Simulation summary

Task: estimate the PBEsol+DMFT result for Fe5Al4Ge (P4/mmm, No. 123).
Answer: coefficient of the T-linear term in the electronic heat capacity 47.60 mJ/(mol K²)

Task: estimate the PBEsol+DMFT result for the (110) surface of Sc4FeZn3 (P4/mmm, No. 123) (thickness t = 4.5 Å).
Answer: coefficient of the T-linear term in the electronic heat capacity 21.296 mJ/(mol K²)

Q: What does PBEsol+DMFT give for Fe2NiZnP (P4/mmm, No. 123) (remark: not the ground state)?
A: The coefficient of the T-linear term in the electronic heat capacity is 108.30 mJ/(mol K²).

Q: What does PBEsol+DMFT give for LiSc4Co2 (R-3m, No. 166)?
A: The coefficient of the T-linear term in the electronic heat capacity is 16.758 mJ/(mol K²).